Calculated properties

r²SCAN run on InCuO3 (space group No. 160) (remark: may be too low, without LO-TO splitting) finished: highest phonon frequency = 713 cm-1
PET-MAD-S 1.6 (machine-learned potential) run on Y8C3N (space group No. 166) finished: volume = 23 Å³/atom
r²SCAN run on LaNiRhSn2 (space group P4/nmm) finished: bulk modulus = 110 GPa
r2SCAN shifted to the HSE06 gap run on BaPtO3 (barium platinate) (space group No. 12) finished: refractive index at long wavelengths = 2.19, electronic permittivity = 4.78, refractive index at 589 nm = 2.25, birefringence at long wavelengths = 0.274, birefringence at 589 nm = 0.303, Abbe number = 24
r²SCAN run on Nb4Ti (space group No. 166) (remark: without LO-TO splitting) finished: highest zone-center phonon frequency = 209 cm-1
r²SCAN run on AlIrLa (space group No. 62) finished: elastic constant (C44) = 50.3 GPa, elastic constant (C55) = 31.7 GPa, elastic constant (C66) = 50.2 GPa
r2SCAN+rVV10 run on Pb2BaO2Te (space group No. 11) finished: energy above hull = 0.0 meV/atom, cohesive energy = 4.39 eV/atom, density = 7.51 g/cm³, formation energy with spin-orbit coupling = -1.558 eV/atom
HSE run on VSnCaO5 (space group No. 15) finished: computed band gap = 2.8 eV
SOGGA run on SnPAsO6 (space group No. 149) finished: lowest optical phonon at the zone centre (negative if imaginary) = 68.99 cm⁻¹
r²SCAN run on Mn2Ba2As2O (001) surface (space group No. 12), outermost layer Ba, subsurface As finished: surface energy = 0.5 J/m2
r²SCAN run on Zr2Mg3Sc2 (space group No. 65) finished: absorption of a small sphere in water (400 to 700 nm) = 13 μm²/μm³, absorption of a small sphere in water (700 to 1350 nm) = 3.6 μm²/μm³
r²SCAN run on Sn3Ba2Sb (space group No. 69) finished: field gradient Vzz (Sb) = -25.1 ×10²¹ V/m², field gradient's asymmetry (Sb) = 0.05, quadrupole coupling size (Sb) = 330 MHz, highest NQR line (Sb) = 98.8 MHz